DFT results

Mg2Cd3ZnSe6 [P2/m, #10] by r²SCAN -> average first-shell bond length around the Se site 2.779 angstrom